T′-CuLa₂O₄ by r2SCAN -> computed minimum direct band gap 0.74 eV
AgCd2AlS4 in I-4 by HSE06 -> computed minimum direct band gap 2.38 eV